Experimentally, PbFe12O19 (P63/mmc) has a saturation moment per atom of 0.581 μB (M-type hexaferrite). When M-type hexaferrite PbFe12O19 is calculated with PBEsol, the net moment is 0.56 μB/atom.